| compound | symmetry | method | result |
|---|---|---|---|
| YNb2Ir2 | I4/mmm | r2SCAN | energy above hull (E_hull) 69 meV/atom; E_coh 6.89 eV atom⁻¹; D(E_F) 0.64 per eV per atom; Sommerfeld parameter γ from the bare DOS at E_F 7.60 mJ/(mol K²); crystal density 10.7 g/cc; ΔE_f with SOC -0.652 eV atom⁻¹ |
| Ni2PdNpO8 | Cmmm, #65 | r2SCAN+U | energy above hull (E_hull) 92 meV/atom; D(E_F) 0.39 per eV per atom; Sommerfeld parameter γ from the bare DOS at E_F 11.2 mJ/(mol K²); crystal density 7.35 g/cc; ΔE_f with SOC -1.542 eV atom⁻¹ |
| orthorhombic TbPdAl | - | r2SCAN | energy above hull (E_hull) 0.0 meV/atom; D(E_F) 0.43 per eV per atom; Sommerfeld parameter γ from the bare DOS at E_F 3.06 mJ/(mol K²); crystal density 8.16 g/cc |
| infinite-layer LaNiO2 | - | r2SCAN | energy above hull (E_hull) 145 meV/atom; E_coh 6.02 eV atom⁻¹; D(E_F) 0.10 per eV per atom; Sommerfeld parameter γ from the bare DOS at E_F 0.96 mJ/(mol K²); crystal density 7.26 g/cc |
| La4P2TeSe | P2/m | r2SCAN+rVV10 | energy above hull (E_hull) 13 meV/atom; E_coh 5.66 eV atom⁻¹; D(E_F) 0.41 per eV per atom; Sommerfeld parameter γ from the bare DOS at E_F 7.84 mJ/(mol K²); crystal density 5.85 g/cc; ΔE_f with SOC -2.006 eV atom⁻¹ |
| Sc4Sb2AsSe | P2/m, #10 | r2SCAN | energy above hull (E_hull) 27 meV/atom; E_coh 4.74 eV atom⁻¹; D(E_F) 0.28 per eV per atom; Sommerfeld parameter γ from the bare DOS at E_F 5.28 mJ/(mol K²); crystal density 5.24 g/cc; ΔE_f with SOC -1.418 eV atom⁻¹ |
| Y4SnCSb | Cmcm, #63 | r2SCAN | energy above hull (E_hull) 48 meV/atom; E_coh 5.18 eV atom⁻¹; D(E_F) 0.58 per eV per atom; Sommerfeld parameter γ from the bare DOS at E_F 9.59 mJ/(mol K²); crystal density 5.57 g/cc; ΔE_f with SOC -0.910 eV atom⁻¹ |
| Sc2VFe3 | P63/mmc, #194 | r2SCAN | energy above hull (E_hull) 5 meV/atom; E_coh 4.58 eV atom⁻¹; D(E_F) 0.74 per eV per atom; Sommerfeld parameter γ from the bare DOS at E_F 10.44 mJ/(mol K²); crystal density 5.59 g/cc |
| La2PdPt3Sb4 | P-4m2, #115 | r2SCAN | energy above hull (E_hull) 13 meV/atom; E_coh 4.91 eV atom⁻¹; D(E_F) 0.28 per eV per atom; Sommerfeld parameter γ from the bare DOS at E_F 6.5 mJ/(mol K²); crystal density 10.51 g/cc; ΔE_f with SOC -0.966 eV atom⁻¹ |
| Sr4Ca4Mg | I4/mmm | r2SCAN | energy above hull (E_hull) 59 meV/atom; E_coh 1.88 eV atom⁻¹; D(E_F) 1.27 per eV per atom; Sommerfeld parameter γ from the bare DOS at E_F 27.00 mJ/(mol K²); crystal density 2.16 g/cc |
| NiRuPt6 | C2/m, #12 | r2SCAN | energy above hull (E_hull) 36 meV/atom; E_coh 5.66 eV atom⁻¹; D(E_F) 1.07 per eV per atom; Sommerfeld parameter γ from the bare DOS at E_F 20.16 mJ/(mol K²); crystal density 18.79 g/cc; ΔE_f with SOC -0.021 eV atom⁻¹ |
| Pd2Se3 | R-3c, #167 | r2SCAN | energy above hull (E_hull) 56 meV/atom; E_coh 3.45 eV atom⁻¹; D(E_F) 0.46 per eV per atom; Sommerfeld parameter γ from the bare DOS at E_F 5.40 mJ/(mol K²); crystal density 7.31 g/cc |
| TbPdGe | Imm2, #44 | r2SCAN | energy above hull (E_hull) 6 meV/atom; D(E_F) 0.37 per eV per atom; Sommerfeld parameter γ from the bare DOS at E_F 2.61 mJ/(mol K²); crystal density 9.59 g/cc |
| Ca2Ir3In5 | Cmc21 | r2SCAN | energy above hull (E_hull) 43 meV/atom; E_coh 4.21 eV atom⁻¹; D(E_F) 0.44 per eV per atom; Sommerfeld parameter γ from the bare DOS at E_F 10.3 mJ/(mol K²); crystal density 9.52 g/cc; ΔE_f with SOC -0.439 eV atom⁻¹ |
| MnCoRhGe | F-43m | r2SCAN | energy above hull (E_hull) 11 meV/atom; E_coh 4.74 eV atom⁻¹; D(E_F) 0.27 per eV per atom; Sommerfeld parameter γ from the bare DOS at E_F 2.52 mJ/(mol K²); crystal density 9.39 g/cc |
| NbRhIrZn | I-4m2, #119 | r2SCAN | energy above hull (E_hull) 0.0 meV/atom; E_coh 5.71 eV atom⁻¹; D(E_F) 0.32 per eV per atom; Sommerfeld parameter γ from the bare DOS at E_F 3.04 mJ/(mol K²); crystal density 12.8 g/cc; ΔE_f with SOC -0.588 eV atom⁻¹ |
| Y3FeCo6Ni2 | R-3m, #166 | r2SCAN | energy above hull (E_hull) 88 meV/atom; E_coh 4.68 eV atom⁻¹; D(E_F) 0.79 per eV per atom; Sommerfeld parameter γ from the bare DOS at E_F 22.3 mJ/(mol K²); crystal density 7.52 g/cc |
| NaAmSe2 | R-3m, #166 | r2SCAN+rVV10 | energy above hull (E_hull) 0.0 meV/atom; E_coh 4.00 eV atom⁻¹; D(E_F) 0.62 per eV per atom; Sommerfeld parameter γ from the bare DOS at E_F 5.88 mJ/(mol K²); crystal density 6.72 g/cc; ΔE_f with SOC -1.741 eV atom⁻¹ |
| Zr3NiO | Cmcm, #63 | r2SCAN | energy above hull (E_hull) 0.0 meV/atom; E_coh 6.31 eV atom⁻¹; D(E_F) 0.63 per eV per atom; Sommerfeld parameter γ from the bare DOS at E_F 7.40 mJ/(mol K²); crystal density 7.21 g/cc |
| Fr2YbInI6 | Fm-3m, #225 | r2SCAN+rVV10 | energy above hull (E_hull) 26 meV/atom; D(E_F) 0.68 per eV per atom; Sommerfeld parameter γ from the bare DOS at E_F 16.0 mJ/(mol K²); crystal density 5.36 g/cc; ΔE_f with SOC -1.380 eV atom⁻¹ |
| Sr2MgZn2 | C2/c, #15 | r2SCAN | energy above hull (E_hull) 9 meV/atom; E_coh 1.83 eV atom⁻¹; D(E_F) 0.80 per eV per atom; Sommerfeld parameter γ from the bare DOS at E_F 9.45 mJ/(mol K²); crystal density 3.78 g/cc |
| Ca11Pd4In9 | Cmmm, #65 | r2SCAN | energy above hull (E_hull) 26 meV/atom; E_coh 3.17 eV atom⁻¹; D(E_F) 0.57 per eV per atom; Sommerfeld parameter γ from the bare DOS at E_F 32.2 mJ/(mol K²); crystal density 5.10 g/cc |
| WNi3Rh2 | Cmmm | r2SCAN | energy above hull (E_hull) 82 meV/atom; E_coh 5.54 eV atom⁻¹; D(E_F) 0.74 per eV per atom; Sommerfeld parameter γ from the bare DOS at E_F 10.44 mJ/(mol K²); crystal density 12.57 g/cc; ΔE_f with SOC -0.066 eV atom⁻¹ |
| ordered AgTe0.2Se0.8 | P-1, #2 | r2SCAN | energy above hull (E_hull) 104 meV/atom; E_coh 2.68 eV atom⁻¹; D(E_F) 0.12 per eV per atom; Sommerfeld parameter γ from the bare DOS at E_F 0.56 mJ/(mol K²); crystal density 6.88 g/cc; ΔE_f with SOC 0.000 eV atom⁻¹ |
| TiPd8Cu2 | C2/m, #12 | r2SCAN | energy above hull (E_hull) 20 meV/atom; E_coh 4.42 eV atom⁻¹; D(E_F) 0.48 per eV per atom; Sommerfeld parameter γ from the bare DOS at E_F 12.5 mJ/(mol K²); crystal density 10.81 g/cc |
| SrZnP | Pnma | r2SCAN | energy above hull (E_hull) 124 meV/atom; E_coh 3.04 eV atom⁻¹; D(E_F) 0.38 per eV per atom; Sommerfeld parameter γ from the bare DOS at E_F 2.67 mJ/(mol K²); crystal density 4.17 g/cc |
| CrAu3 | Pmmn | r2SCAN | energy above hull (E_hull) 6 meV/atom; E_coh 3.52 eV atom⁻¹; D(E_F) 0.27 per eV per atom; Sommerfeld parameter γ from the bare DOS at E_F 2.56 mJ/(mol K²); crystal density 15.68 g/cc; ΔE_f with SOC -0.095 eV atom⁻¹ |
| VMn5Al4 | P4/mmm | r2SCAN | energy above hull (E_hull) 51 meV/atom; E_coh 3.81 eV atom⁻¹; D(E_F) 0.47 per eV per atom; Sommerfeld parameter γ from the bare DOS at E_F 11.0 mJ/(mol K²); crystal density 5.14 g/cc |
| Ca2IrPd3Ge4 | P-4m2, #115 | r2SCAN | energy above hull (E_hull) 33 meV/atom; E_coh 4.61 eV atom⁻¹; D(E_F) 0.38 per eV per atom; Sommerfeld parameter γ from the bare DOS at E_F 8.9 mJ/(mol K²); crystal density 7.97 g/cc; ΔE_f with SOC -0.692 eV atom⁻¹ |
| Sc2Zr4Ge3C3 | C2/c, #15 | r2SCAN | energy above hull (E_hull) 76 meV/atom; E_coh 6.32 eV atom⁻¹; D(E_F) 0.25 per eV per atom; Sommerfeld parameter γ from the bare DOS at E_F 7.1 mJ/(mol K²); crystal density 5.89 g/cc |
| MgHf3Ru2 | P4/mmm, #123 | r2SCAN | energy above hull (E_hull) 98 meV/atom; E_coh 6.05 eV atom⁻¹; D(E_F) 0.24 per eV per atom; Sommerfeld parameter γ from the bare DOS at E_F 3.36 mJ/(mol K²); crystal density 11.64 g/cc; ΔE_f with SOC -0.489 eV atom⁻¹ |
| LaNi2In3 | P6/mmm, #191 | r2SCAN | energy above hull (E_hull) 49 meV/atom; E_coh 3.80 eV atom⁻¹; D(E_F) 0.39 per eV per atom; Sommerfeld parameter γ from the bare DOS at E_F 5.52 mJ/(mol K²); crystal density 8.21 g/cc |